Simulation summary

Task: estimate the r²SCAN result for D019 Co3Pt [P63/mmc].
Answer: Fermi-level density of states g(EF) in the presence of SOC 0.51 per eV per atom and cohesive energy including spin-orbit coupling 4.87 eV/atom

Q: What does r²SCAN give for Sc5MgBi3 [P63/mcm, #193]?
A: The Fermi-level density of states g(EF) in the presence of SOC is 0.67 per eV per atom.

Q: What does r²SCAN give for Mg4Pt7Ga6 [Im-3m, #229]?
A: The Fermi-level density of states g(EF) in the presence of SOC is 0.34 per eV per atom.

Task: estimate the r²SCAN result for La2NiIrGe4 [Amm2, #38].
Answer: Fermi-level density of states g(EF) in the presence of SOC 0.47 per eV per atom

Q: What does r²SCAN give for CaPt5As2 [Immm]?
A: The Fermi-level density of states g(EF) in the presence of SOC is 0.41 per eV per atom.

Q: What does r²SCAN give for Y3Pt2 [R-3]?
A: The Fermi-level density of states g(EF) in the presence of SOC is 0.97 per eV per atom and the cohesive energy including spin-orbit coupling is 5.63 eV/atom.

Q: What does r2SCAN+rVV10 give for Cu2PtF6 [C2/c, #15]?
A: The Fermi-level density of states g(EF) in the presence of SOC is 0.37 per eV per atom and the cohesive energy including spin-orbit coupling is 3.71 eV/atom.

Q: What does r²SCAN give for Pt2CuZn6 [C2/m, #12]?
A: The Fermi-level density of states g(EF) in the presence of SOC is 0.25 per eV per atom and the cohesive energy including spin-orbit coupling is 2.91 eV/atom.

Q: What does r2SCAN+rVV10 give for Ag5PTe2Se4 [Amm2]?
A: The Fermi-level density of states g(EF) in the presence of SOC is 0.17 per eV per atom.

Task: estimate the r2SCAN+rVV10 result for K3Pu3SnSe8 [R-3m].
Answer: Fermi-level density of states g(EF) in the presence of SOC 0.63 per eV per atom

Q: What does r2SCAN+rVV10 give for Cs2KPa3S8 [Cm, #8]?
A: The Fermi-level density of states g(EF) in the presence of SOC is 0.36 per eV per atom.

Q: What does r²SCAN give for Ti2Te [I4/mmm, #139]?
A: The Fermi-level density of states g(EF) in the presence of SOC is 0.65 per eV per atom.

Task: estimate the r²SCAN result for Pd5SnSi [P4/mmm, #123].
Answer: Fermi-level density of states g(EF) in the presence of SOC 0.15 per eV per atom

Task: estimate the r2SCAN+rVV10 result for AgMgTe2 [Amm2].
Answer: Fermi-level density of states g(EF) in the presence of SOC 0.35 per eV per atom

Task: estimate the r²SCAN result for In3Ga8Sn [R3m, #160].
Answer: Fermi-level density of states g(EF) in the presence of SOC 0.46 per eV per atom

Q: What does r²SCAN give for Sc4SbAs2Se [P2/m]?
A: The Fermi-level density of states g(EF) in the presence of SOC is 0.27 per eV per atom.

Q: What does r²SCAN give for K3Au2 [Immm]?
A: The Fermi-level density of states g(EF) in the presence of SOC is 0.35 per eV per atom.

Q: What does r²SCAN give for Sr2LaRh4Sb3 [P-4m2, #115]?
A: The Fermi-level density of states g(EF) in the presence of SOC is 0.48 per eV per atom.

Q: What does r²SCAN give for Y3AuO [Cmcm, #63]?
A: The Fermi-level density of states g(EF) in the presence of SOC is 0.74 per eV per atom.

Task: estimate the r²SCAN result for Ti2WPd [P4/mmm, #123].
Answer: Fermi-level density of states g(EF) in the presence of SOC 0.65 per eV per atom

Task: estimate the r²SCAN result for VPt7Ge2 [I4/mmm, #139].
Answer: Fermi-level density of states g(EF) in the presence of SOC 0.48 per eV per atom

Task: estimate the r²SCAN result for Sc2PtSi [P21/m, #11].
Answer: Fermi-level density of states g(EF) in the presence of SOC 0.20 per eV per atom and cohesive energy including spin-orbit coupling 5.55 eV/atom

Task: estimate the r²SCAN result for Sc6Au2CO [Fm-3m, #225].
Answer: Fermi-level density of states g(EF) in the presence of SOC 1.14 per eV per atom

Task: estimate the r²SCAN result for LaPtSn3 [P21/m, #11].
Answer: Fermi-level density of states g(EF) in the presence of SOC 0.33 per eV per atom